First-principles data

## rhombohedral Ni$_{2}$Co$_{6}$FeY$_{3}$ (R$\bar{3}$m)
r2SCAN results
log moment slope with log volume: 0.93

## amorphous Si38Al27Mg25Zr10 oxide
r2SCAN results
remark: a learned potential made the glass
static dielectric constant: 7.838

## monoclinic Tl$_{6}$Cs$_{11}$Cl$_{29}$ (C2/m)
r²SCAN+rVV10 results
band centre from the valence band top (filled shells, Cl 3p): -1.05 eV

## (100) tetragonal Sn$_{2}$Rh$_{2}$Sr surface (I4/mmm), 4.4-Å-thick slab
PBEsol results
remark: doubtful
density of states within about 0.2 eV of the Fermi level: 0.798 states/eV per atom

## glassy Al–Hf–Sr–O (20.6 at.% Al, 15 at.% Hf, 1.9 at.% Sr and 62.6 at.% O)
r²SCAN+rVV10 results
remark: a learned potential made the glass
mean Born charge (Al): 2.87 e
mean Born charge (Hf): 4.66 e
mean Born charge (O): -2.14 e
mean Born charge (Sr): 2.61 e

## orthorhombic Pt$_{3}$La$_{2}$P (Fmmm)
r2SCAN results
states at Fermi level with spin-orbit coupling: 0.28 per eV per atom
cohesive energy with spin-orbit coupling: 5.73 eV/atom

## Nb6IrSb (Pm-3)
r2SCAN results
mean Bader basin volume (Nb): 15.8 Å³
mean Bader basin volume (Ir): 23.9 Å³
mean Bader basin volume (Sb): 23.0 Å³

## hexagonal Sn$_{2}$ZnSc$_{6}$ (P$\bar{6}$2m)
r2SCAN results
calculated band gap with spin-orbit coupling: 0.00 eV